First-principles data

formula  space group  method  result
Sn3GeO4  C2/m  rev-vdW-DF2  cell volume 550.0 Å³; number of formula units Z 4
2-MnP4  -  BLYP  cell volume 156.2 Å³; number of atoms in the cell 10
Y2AuGe  Amm2  r2SCAN  cell volume 190.0 Å³; number of formula units Z 2; volume per atom 23.75 Å³
Li3BiZn2O6  C2/m  r2SCAN  cell volume 241.2 Å³; number of atoms in the cell 24; volume per atom 10.05 Å³
ZnP2  Pna21  SevenNet-0 (machine-learned potential)  cell volume (12 atoms) 242.0 Å³
cubic SrNbO3  -  PET-OMat-S (machine-learned potential)  cell volume (5 atoms) 68.38 Å³; volume per atom 13.68 Å³
CaAu2Si2  I4/mmm  OFR2  cell volume (Z = 2) 185.8 Å³
Cu2HgSiO4  Pmn21  HSE06  cell volume 196.5 Å³; number of atoms in the cell 16
LiBiV2O7  P21  PBE+U  cell volume (22 atoms) 363.4 Å³; volume per atom 16.52 Å³
In2Al3As5  Cm  PBEsol  cell volume (20 atoms) 495.9 Å³
Nb6GaPb  Pm-3  r2SCAN  cell volume 145.7 Å³; number of formula units Z 1; volume per atom 18.21 Å³
SnGe2Te3  P4/mmm  r2SCAN  cell volume 343.9 Å³; number of formula units Z 2
LaMg2  Fd-3m  PBEsol  cell volume 653.5 Å³; number of atoms in the cell 24
Pb2SeTe  R-3m  PBE  cell volume (hexagonal axes) 390.4 Å³; number of formula units Z 3
LiNO2  Imm2  AM05  cell volume (Z = 2) 83.50 Å³
AlB2-type ZrB2  -  PBEsol  cell volume (Z = 1) 30.27 Å³
MgCdTe2  P4/mmm  HSE06  cell volume (4 atoms) 108.7 Å³
InGa3PAs3  Pm  r2SCAN  cell volume 187.3 Å³; number of formula units Z 1
AgCu  P4/mmm  r2SCAN  cell volume (2 atoms) 28.89 Å³
YTeI  C2/m  r²SCAN+D4  cell volume (30 atoms) 1158 Å³; volume per atom 38.59 Å³
Cs2MgCdP2  P-4m2  PET-OMat-S (machine-learned potential)  cell volume 183.1 Å³; number of formula units Z 1
PbBi12O20 sillenite  -  HSE06  cell volume 1099 Å³; number of formula units Z 2
scheelite CaWO4  -  r2SCAN  cell volume 314.1 Å³; number of formula units Z 4; volume per atom 13.09 Å³
Pd6AlBi  Amm2  PET-OMat-S (machine-learned potential)  cell volume (48 atoms) 780.7 Å³